Calculated properties

Compound  Space group  Functional  Remark  Magnetic moment [μB/formula unit]
Al4Ru2CoCu  Amm2  PBEsol  -  0.14
CsRb2IrO4  I-4m2  LAK  another spin order may be lower  2.0
Cu2FeSn3S8  R-3m  r²SCAN  -  0.00
Na4NiGe4O6  F-43m  r²SCAN  -  0.00
PbLa3Te2  Immm  r²SCAN  -  0.00
SrCa2Co3N3  Cmmm  r²SCAN  -  0.00
LaPd2Sb2  P4/nmm  r²SCAN  -  0.00
GeTiSe3  R-3  r²SCAN  -  0.30
Mg2HgN2  I4/mmm  r²SCAN  -  0.00
YHg2Pb  P4/mmm  r²SCAN  -  0.00
LiCu(CN)2  R-3m  r²SCAN  -  0.00
La3Ge5  Fdd2  r²SCAN  -  0.00
Gd2Bi  I4/mmm  r²SCAN  -  16.15
CuAu-ordered CuAlSe2  P-4m2  r²SCAN+rVV10  -  0.00
W6Fe7 mu phase  -  r²SCAN  -  0.00
Mn4Fe2Ga3  P-3m1  r²SCAN  -  18.89
Ac4Ni3Pt2Hf5Ge4As2F10  R3m  HSE06  -  0.00
InSiO2(AsO4)  C2  r²SCAN  -  0.00
Np2Sb  P63/mmc  r²SCAN  -  0.00
Ba3Pd2O4Br2  I4/mmm  HSE06  -  0.00
InTeS  Pc  r²SCAN+rVV10  -  0.00
VSi5C6  P3m1  r²SCAN  another spin order may be lower  0.98
Na5Li(O2)3  P-62m  r²SCAN  -  0.00
Ra2BiFeO6  Fm-3m  r²SCAN+U  -  0.00
AuAlMn3O8  Cm  vdW-DF-cx  another spin order may be lower  8.76
YMnO2(BO3)  Pmmn  r²SCAN+U  -  0.00
BaLa7Bi8  R-3m  r²SCAN+rVV10  -  0.00
zinc-blende BP  F-43m  r²SCAN+rVV10  -  0.00
Cs6PdSn2  R-3m  r²SCAN  -  0.00
Cs2AgCr3F12  R-3m  r²SCAN  another spin order may be lower  9.0
MnCoPd2Ni2  P2/m  PBEsol+SOC  another spin order may be lower  6.98
Sc3Co2In4  P-6  r²SCAN  the magnetic order is undecided  0.66